{"formula": "SiTeSe", "sg": "Cc", "xc": "r2SCAN+rVV10", "effective mass of electrons [m₀]": 0.67}
{"formula": "CuMgLa", "sg": "P-62m", "xc": "r2SCAN", "volume per atom [Å^3/atom]": 23.9}
{"formula": "Sr2CdAs2", "sg": "Cmc21", "xc": "HSE06", "calculated minimum vertical gap between the valence and conduction bands [eV]": 1.20}
{"formula": "TaCaO2N", "sg": "Cmc21", "xc": "r2SCAN", "volume per atom [Å^3/atom]": 12.0}
{"formula": "NiCaLiF6", "sg": "C2/c", "xc": "r2SCAN", "density [g/cm3]": 3.41, "energy above the convex hull of competing phases [meV/atom]": 10, "energy of cohesion [eV/atom]": 4.51}
{"formula": "Na2Li2TeO5", "sg": "C2/m", "xc": "r2SCAN+rVV10", "volume per atom [Å^3/atom]": 11.1}
{"formula": "Cu4I3Br", "sg": "P-43m", "xc": "PBEsol", "volume per atom [Å^3/atom]": 25.2}
{"formula": "cubic diamond (C)", "case": "ε_biax = +1% in the (001) plane", "xc": "PBE", "hole effective mass (harmonic mean over directions) [m₀]": 0.339, "energy relative to the unstrained structure [meV/atom]": 4.006, "half-trace of the in-plane stress tensor (compression negative) [GPa]": 11.02, "measured": "unstrained C (diamond, Fd-3m): hole mass 0.75 m_e (298 K)"}
{"formula": "GeC4", "sg": "I41/a", "xc": "r2SCAN, of the electrons alone", "RI": 2.697, "Δn": 0.014}
{"formula": "ScVCl6", "sg": "C2/c", "xc": "r2SCAN+U+rVV10", "remark": "the magnetic order is undecided", "magnetic moment per atom [μ_B/atom]": 0.00}
{"formula": "Pb4MgLi3", "sg": "Im-3m", "xc": "phonons alone in r2SCAN, at 300 K", "r2SCAN electron mean free path at 300 K [nm]": 5.8}
{"formula": "ZrI2Cl", "sg": "Cmcm", "xc": "r2SCAN+rVV10", "formation enthalpy [eV/atom]": -1.44}